{"formula": "NaCu2VSe4", "sg": "No. 9", "xc": "r²SCAN+rVV10", "mass per unit volume [g/cc]": 4.55, "decomposition energy ΔEd (compound minus competing phases) [meV atom⁻¹]": 24, "cohesive energy [eV atom⁻¹]": 3.84}
{"formula": "HoAlSiO", "sg": "No. 129", "xc": "r2SCAN", "formation energy per atom [eV atom⁻¹]": -1.77}